| Formula | Space group | System | Functional | Remark | Result |
|---|---|---|---|---|---|
| Y6IrCu2 | Immm | - | r²SCAN | - | 4d orbital population per Y atom (occupied states) 2.1; Y 4d-band center vs. E_F (occupied states) -1.57 eV; 5d orbital population per Ir atom (occupied states) 8.1; Ir 5d-band center vs. E_F (occupied states) -2.52 eV; 3d orbital population per Cu atom (occupied states) 9.7; Cu 3d-band center vs. E_F (occupied states) -3.40 eV |
| Tl2GaTiCl6 | P-1 | - | HSE06 | - | calculated energy band gap 2.5 eV |
| rhombohedral Nb₇Ir₆ | R3̄m, #166 | - | r²SCAN | - | ratio of absorption cross-section to particle volume for a small sphere suspended in water at wavelengths of 400 to 700 nm 9.4 μm²/μm³; ratio of absorption cross-section to particle volume for a small sphere suspended in water at wavelengths of 700 to 1350 nm 3.5 μm²/μm³ |
| HgCd4Cl8 | C2/m | - | HSE06 | - | calculated energy band gap 2.2 eV |
| orthorhombic SrBiO₂Cl | Cmcm, #63 | - | r2SCAN's bands fitted to HSE06's (with spin-orbit coupling) | - | bandgap of the input band structure (HSE06 with SOC) 4.27 eV |
| Fe2Si2O7 | P21/c | - | r2SCAN+U | - | formation energy relative to the convex hull 124 meV per atom; D_calc 2.80 g/cm^3 |
| rhombohedral AgTaO₃ | R3̄c, #167 | F at the O position | HSE06 | further charges may be stable | transition level ε(1+/0) measured from the VBM 3.37 eV; transition level ε(1+/0) measured down from the CBM 0.00 eV |
| tetragonal HgZnSn₂Sb₄ | I4̄, #82 | - | PBEsol | - | wavenumber of the lowest-lying optical phonon at the Brillouin zone centre (negative if imaginary) 30.42 cm-1 |
| YbIrF6 | Fm-3m | - | HSE06 | - | calculated energy band gap 2.6 eV |
| AgAu2SiTe4 | I-42m | - | r2SCAN+rVV10 | - | product of resistivity and electron mean free path along the least favourable axis 32.6 ×10⁻¹⁶ Ω m² |
| gamma-In₂Se₃ | - | 600 K | r2SCAN+rVV10 | - | κ_ph ∥ a 0.70 W m⁻¹ K⁻¹; lattice contribution to the b-axis thermal conductivity 0.70 W m⁻¹ K⁻¹; κ_L,c 0.70 W m⁻¹ K⁻¹ |
| rhombohedral Cd₄TeS₃ | R3m, #160 | p-type transport | r2SCAN + SOC | The undoped crystal's own electrons and holes change the coefficient by 10 μV/K or more up to 10¹⁹ per cm³ at 300 K, up to 10¹⁹ at 600 K and up to 10²⁰ at 900 K, and the second set's often at heavier doping and lower temperature too. Those values, of which some even have their sign reversed, hang on the gap, and on giving electrons and holes the same relaxation time. r2SCAN usually makes a gap too narrow. HSE06 gives these bands a gap of 0.37 eV | maximum power factor per unit relaxation time (PF/τ) at 300 K 3.0 ×10¹⁰ W/(m K² s); maximum power factor per unit relaxation time (PF/τ) at 600 K 4.5 ×10¹⁰ W/(m K² s); maximum power factor per unit relaxation time (PF/τ) at 900 K 7.7 ×10¹⁰ W/(m K² s) |